Simulation summary

We ran optB88-vdW on WSSe in P-3m1, #164 and found that its volume of the unit cell (Z = 2) is 119.0 Å³.
We ran PET-OMat-S (machine-learned potential) on ZrTiTaN3 in P3m1 and found that its unit-cell volume is 65.01 Å³ and its number of atoms in the cell is 6.
We ran r²SCAN on PtNi4La in Cmmm, #65 and found that its volume of the unit cell (Z = 2) is 178.6 Å³ and its volume per atom is 14.88 Å³.
We ran HSE06 on BeAl2Te4 in I-4 and found that its unit-cell volume (Z = 2) is 404.2 Å³.
We ran OFR2 on Co2Al3 in P-3m1 and found that its volume of the conventional unit cell (5 atoms) is 66.22 Å³ and its volume per atom is 13.24 Å³.
When Ga4Ni2CoCa in R-3m, #166 is calculated with r²SCAN, the cell volume V (hexagonal axes, 24 atoms) is 374.9 Å³.
We ran r²SCAN on Al5Ni4Co in P4/mmm, #123 and found that its volume of the conventional unit cell (Z = 1) is 116.8 Å³.
We ran r²SCAN on AlMnSc in Imma, #74 and found that its cell volume is 211.3 Å³, its number of atoms in the cell is 12 and its volume per atom is 17.61 Å³.
When RhLaSr3O6 in R-3c, #167 is calculated with r²SCAN, the cell volume (hexagonal axes) is 978.8 Å³ and the number of formula units Z is 6.
We ran PET-OMat-S (machine-learned potential) on ordered In0.25Al0.75 in Cmmm, #65 (remark: doubtful: it relaxed to a cell whose proportions differ from the given one's by over 8%) and found that its cell volume (8 atoms) is 154.5 Å³.
When Ag2Nb3O9 in P1 is calculated with r²SCAN, the unit cell volume (56 atoms) is 706.7 Å³.
We ran PBEsol on ordered Hf0.5Ti1.5CN in C2/m, #12 and found that its conventional cell volume (16 atoms) is 163.0 Å³.
We ran MEAM (force field) on AlFe2 in I4_1/amd, #141 and found that its unit-cell volume is 301.3 Å³ and its number of formula units Z is 8.
When Lu7P3S6 in P-31m, #162 is calculated with r²SCAN, the cell volume V (Z = 1) is 366.7 Å³.
We ran MACE-MPA-0 (machine-learned potential) on ordered ZnAl0.75Ga0.25AsO in P1, #1 and found that its cell volume is 270.8 Å³ and its number of atoms in the cell is 16.
When ScInPbI6 in P312 is calculated with PET-OMat-S (machine-learned potential), the conventional cell volume (Z = 1) is 413.0 Å³ and the volume per atom is 45.89 Å³.
When Zn2SnS4 in I-42m is calculated with r2SCAN+D3(BJ), the cell volume V (Z = 2) is 308.0 Å³ and the volume per atom is 22.00 Å³.
When B2Te5 in I4/m, #87 is calculated with PBEsol, the volume of the conventional unit cell is 356.0 Å³ and the number of formula units Z is 2.
When ScHBr2 in P6_3/mmc, #194 is calculated with HSE06+D3(BJ), the cell volume V (8 atoms) is 147.2 Å³.
When In4ScY3 in Im-3m, #229 is calculated with PBE, the unit cell volume (16 atoms) is 412.2 Å³.
We ran PBEsol on rock-salt niobium carbide and found that its unit cell volume (Z = 4) is 87.96 Å³ and its volume per atom is 10.99 Å³.
We ran vdW-DF-C09 on InAgSb in Fmmm, #69 and found that its cell volume V is 568.2 Å³, its number of formula units Z is 8 and its volume per atom is 23.68 Å³.
When Co2NbScSb2 in Pmn2_1, #31 is calculated with HSE06, the unit-cell volume (12 atoms) is 210.3 Å³.
We ran HSE06 on Y2Ca6O in Fm-3m, #225 and found that its unit cell volume is 1220 Å³ and its number of atoms in the cell is 36.